{"formula": "CdGeAsP", "sg": "Cc, #9", "xc": "DFT-r2SCAN", "pressure coefficient of the band gap dE_g/dP [meV/GPa]": 90.7, "computed volume deformation potential of the band gap aV [eV]": -6.11, "computed derivative of the smallest direct gap with respect to ln V [eV]": -6.11, "bulk modulus of elasticity [GPa]": 67.4}
{"formula": "CaMg2Sb2", "sg": "P-3m1", "xc": "r2SCAN+rVV10", "pressure coefficient of the band gap dE_g/dP [meV/GPa]": -35.2, "computed volume deformation potential of the band gap aV [eV]": 1.56, "computed derivative of the smallest direct gap with respect to ln V [eV]": -1.32, "bulk modulus of elasticity [GPa]": 44.4}
{"formula": "CoC4O4·4H2O", "sg": "C2/c, #15", "xc": "r2SCAN+U+rVV10", "pressure coefficient of the band gap dE_g/dP [meV/GPa]": -132, "computed volume deformation potential of the band gap aV [eV]": 3.15, "computed derivative of the smallest direct gap with respect to ln V [eV]": 3.15, "logarithmic derivative of the magnetic moment with respect to volume": -0.01, "bulk modulus of elasticity [GPa]": 23.8}
{"formula": "BaGeP2", "sg": "C2/c, #15", "xc": "r2SCAN+rVV10", "pressure coefficient of the band gap dE_g/dP [meV/GPa]": -22.7, "computed volume deformation potential of the band gap aV [eV]": 1.25, "computed derivative of the smallest direct gap with respect to ln V [eV]": 1.14, "bulk modulus of elasticity [GPa]": 54.9}
{"formula": "NaMn(SCN)3·3H2O", "sg": "P-3, #147", "xc": "r2SCAN+rVV10", "pressure coefficient of the band gap dE_g/dP [meV/GPa]": -111, "computed volume deformation potential of the band gap aV [eV]": 2.11, "computed derivative of the smallest direct gap with respect to ln V [eV]": 2.10, "logarithmic derivative of the magnetic moment with respect to volume": 0.02, "bulk modulus of elasticity [GPa]": 18.9}
{"formula": "CaMo3(BO3)4", "sg": "C2", "xc": "r2SCAN+U", "pressure coefficient of the band gap dE_g/dP [meV/GPa]": -3.8, "computed volume deformation potential of the band gap aV [eV]": 0.60, "computed derivative of the smallest direct gap with respect to ln V [eV]": 0.42, "logarithmic derivative of the magnetic moment with respect to volume": 0.10, "bulk modulus of elasticity [GPa]": 158}
{"formula": "TiGeTe4", "sg": "Cmc21, #36", "xc": "r2SCAN+rVV10", "pressure coefficient of the band gap dE_g/dP [meV/GPa]": -57.1, "computed volume deformation potential of the band gap aV [eV]": 1.45, "computed derivative of the smallest direct gap with respect to ln V [eV]": 1.62, "bulk modulus of elasticity [GPa]": 25.4}
{"formula": "Rb2MnF6 (rubidium hexafluoromanganate(IV))", "sg": "Fm-3m, #225", "xc": "r2SCAN+U", "pressure coefficient of the band gap dE_g/dP [meV/GPa]": -14.0, "computed volume deformation potential of the band gap aV [eV]": 0.29, "computed derivative of the smallest direct gap with respect to ln V [eV]": 0.29, "logarithmic derivative of the magnetic moment with respect to volume": 0.02, "bulk modulus of elasticity [GPa]": 21.0}
{"formula": "Sr3OS2", "sg": "P-3m1, #164", "xc": "DFT-r2SCAN", "pressure coefficient of the band gap dE_g/dP [meV/GPa]": -34.5, "computed volume deformation potential of the band gap aV [eV]": 2.09, "computed derivative of the smallest direct gap with respect to ln V [eV]": 1.94, "bulk modulus of elasticity [GPa]": 60.5}
{"formula": "PbYIO6", "sg": "P-31c, #163", "xc": "DFT-r2SCAN", "pressure coefficient of the band gap dE_g/dP [meV/GPa]": -20.5, "computed volume deformation potential of the band gap aV [eV]": 1.51, "computed derivative of the smallest direct gap with respect to ln V [eV]": 1.51, "bulk modulus of elasticity [GPa]": 73.4}
{"formula": "ScPSe3S", "sg": "P-1, #2", "xc": "r2SCAN+rVV10", "pressure coefficient of the band gap dE_g/dP [meV/GPa]": -83.9, "computed volume deformation potential of the band gap aV [eV]": 1.66, "computed derivative of the smallest direct gap with respect to ln V [eV]": 1.51, "bulk modulus of elasticity [GPa]": 19.8}
{"formula": "SrCaMgSbAs", "sg": "Cmc21", "xc": "r2SCAN+rVV10", "pressure coefficient of the band gap dE_g/dP [meV/GPa]": -62.3, "computed volume deformation potential of the band gap aV [eV]": 2.67, "computed derivative of the smallest direct gap with respect to ln V [eV]": 2.12, "bulk modulus of elasticity [GPa]": 42.8}
{"formula": "Mn(AsF6)2", "sg": "P-1", "xc": "r2SCAN+U+rVV10", "pressure coefficient of the band gap dE_g/dP [meV/GPa]": -41.7, "computed volume deformation potential of the band gap aV [eV]": 1.01, "computed derivative of the smallest direct gap with respect to ln V [eV]": 0.99, "logarithmic derivative of the magnetic moment with respect to volume": 0.00, "bulk modulus of elasticity [GPa]": 24.3}
{"formula": "KB3N2H12", "sg": "Cmcm, #63", "xc": "DFT-r2SCAN", "pressure coefficient of the band gap dE_g/dP [meV/GPa]": -329, "computed volume deformation potential of the band gap aV [eV]": 3.28, "computed derivative of the smallest direct gap with respect to ln V [eV]": 3.28, "bulk modulus of elasticity [GPa]": 10.0}
{"formula": "LiLaCe2N4", "sg": "Cmcm, #63", "xc": "DFT-r2SCAN", "pressure coefficient of the band gap dE_g/dP [meV/GPa]": -35.7, "computed volume deformation potential of the band gap aV [eV]": 4.75, "computed derivative of the smallest direct gap with respect to ln V [eV]": 5.09, "bulk modulus of elasticity [GPa]": 133}
{"formula": "Ba6TeSe2S3", "sg": "C2/m, #12", "xc": "r2SCAN+rVV10", "pressure coefficient of the band gap dE_g/dP [meV/GPa]": -53.8, "computed volume deformation potential of the band gap aV [eV]": 2.23, "computed derivative of the smallest direct gap with respect to ln V [eV]": 2.23, "bulk modulus of elasticity [GPa]": 41.4}
{"formula": "YCu3S3", "sg": "R-3, #148", "xc": "DFT-r2SCAN", "pressure coefficient of the band gap dE_g/dP [meV/GPa]": -10.6, "computed volume deformation potential of the band gap aV [eV]": 0.88, "computed derivative of the smallest direct gap with respect to ln V [eV]": -2.39, "bulk modulus of elasticity [GPa]": 83.7}
{"formula": "ordered MgTe0.5Se0.5", "sg": "R-3m, #166", "xc": "DFT-r2SCAN", "pressure coefficient of the band gap dE_g/dP [meV/GPa]": 4.3, "computed volume deformation potential of the band gap aV [eV]": -0.25, "computed derivative of the smallest direct gap with respect to ln V [eV]": -1.81, "bulk modulus of elasticity [GPa]": 56.8}
{"formula": "CsBeI3", "sg": "C2/m", "xc": "r2SCAN+rVV10", "pressure coefficient of the band gap dE_g/dP [meV/GPa]": -226, "computed volume deformation potential of the band gap aV [eV]": 2.67, "computed derivative of the smallest direct gap with respect to ln V [eV]": 3.03, "bulk modulus of elasticity [GPa]": 11.8}
{"formula": "MgGeAs2", "sg": "I-42d", "xc": "DFT-r2SCAN", "pressure coefficient of the band gap dE_g/dP [meV/GPa]": 101, "computed volume deformation potential of the band gap aV [eV]": -5.98, "computed derivative of the smallest direct gap with respect to ln V [eV]": -5.98, "bulk modulus of elasticity [GPa]": 59.4}
{"formula": "Zn2P2S7", "sg": "C2, #5", "xc": "DFT-r2SCAN", "pressure coefficient of the band gap dE_g/dP [meV/GPa]": -66.0, "computed volume deformation potential of the band gap aV [eV]": 1.91, "computed derivative of the smallest direct gap with respect to ln V [eV]": 2.37, "bulk modulus of elasticity [GPa]": 28.9}
{"formula": "BaCu3O4", "sg": "Cmmm, #65", "xc": "DFT-r2SCAN", "pressure coefficient of the band gap dE_g/dP [meV/GPa]": 1.2, "computed volume deformation potential of the band gap aV [eV]": -0.08, "computed derivative of the smallest direct gap with respect to ln V [eV]": 0.06, "logarithmic derivative of the magnetic moment with respect to volume": 0.11, "bulk modulus of elasticity [GPa]": 63.9}
{"formula": "ZnS", "sg": "P3m1", "xc": "DFT-r2SCAN", "pressure coefficient of the band gap dE_g/dP [meV/GPa]": 58.7, "computed volume deformation potential of the band gap aV [eV]": -4.61, "computed derivative of the smallest direct gap with respect to ln V [eV]": -4.61, "bulk modulus of elasticity [GPa]": 78.6, "measured": "ZnS (phase not stated): pressure slope of the gap 57 meV/GPa (direct gap), bulk modulus 80.41 GPa (273 K)"}
{"formula": "ZrSnF6", "sg": "P2/c", "xc": "r2SCAN+rVV10", "pressure coefficient of the band gap dE_g/dP [meV/GPa]": -4.4, "computed volume deformation potential of the band gap aV [eV]": 0.18, "computed derivative of the smallest direct gap with respect to ln V [eV]": 0.18, "bulk modulus of elasticity [GPa]": 40.0}
{"formula": "C22H12N6NiS4", "sg": "P-1, #2", "xc": "r2SCAN+rVV10", "pressure coefficient of the band gap dE_g/dP [meV/GPa]": 1.2, "computed volume deformation potential of the band gap aV [eV]": -0.02, "computed derivative of the smallest direct gap with respect to ln V [eV]": -0.22, "bulk modulus of elasticity [GPa]": 13.5}
{"formula": "Ba3Sc2O5F2", "sg": "I4/mmm, #139", "xc": "DFT-r2SCAN", "pressure coefficient of the band gap dE_g/dP [meV/GPa]": -9.2, "computed volume deformation potential of the band gap aV [eV]": 0.91, "computed derivative of the smallest direct gap with respect to ln V [eV]": 1.68, "bulk modulus of elasticity [GPa]": 98.5}
{"formula": "Hf2(CN2)N2", "sg": "P-3m1, #164", "xc": "DFT-r2SCAN", "pressure coefficient of the band gap dE_g/dP [meV/GPa]": 14.6, "computed volume deformation potential of the band gap aV [eV]": -2.61, "computed derivative of the smallest direct gap with respect to ln V [eV]": -2.71, "bulk modulus of elasticity [GPa]": 179}
{"formula": "Sr2CuGaO3S", "sg": "P4/nmm", "xc": "DFT-r2SCAN", "pressure coefficient of the band gap dE_g/dP [meV/GPa]": 89.2, "computed volume deformation potential of the band gap aV [eV]": -9.15, "computed derivative of the smallest direct gap with respect to ln V [eV]": -9.15, "bulk modulus of elasticity [GPa]": 103}
{"formula": "half-Heusler HfRhSb", "sg": "F-43m, #216", "xc": "DFT-r2SCAN", "pressure coefficient of the band gap dE_g/dP [meV/GPa]": 9.2, "computed volume deformation potential of the band gap aV [eV]": -1.42, "computed derivative of the smallest direct gap with respect to ln V [eV]": -6.13, "bulk modulus of elasticity [GPa]": 155}
{"formula": "Ba6Sb2PN", "sg": "P21/c, #14", "xc": "r2SCAN+rVV10", "pressure coefficient of the band gap dE_g/dP [meV/GPa]": -40.4, "computed volume deformation potential of the band gap aV [eV]": 1.38, "computed derivative of the smallest direct gap with respect to ln V [eV]": 1.38, "bulk modulus of elasticity [GPa]": 34.1}
{"formula": "C3H6N2O", "sg": "I41/a, #88", "xc": "r2SCAN+rVV10", "pressure coefficient of the band gap dE_g/dP [meV/GPa]": -52.1, "computed volume deformation potential of the band gap aV [eV]": 1.04, "bulk modulus of elasticity [GPa]": 20.0}
{"formula": "ordered Mg0.125Zn0.875O", "sg": "P3m1, #156", "xc": "DFT-r2SCAN", "pressure coefficient of the band gap dE_g/dP [meV/GPa]": 12.6, "computed volume deformation potential of the band gap aV [eV]": -1.85, "bulk modulus of elasticity [GPa]": 147}